HSE06 gives Te vacancy in Sc6TeO12 in R-3 (remark: further charges may be stable) a transition level above valence band (+4/+3) of 0.63 eV, a transition level below conduction band (+4/+3) of 4.77 eV, a transition level above valence band (+3/+2) of 1.47 eV, a transition level below conduction band (+3/+2) of 3.93 eV, a transition level above valence band (+2/0) of 2.04 eV and a transition level below conduction band (+2/0) of 3.36 eV.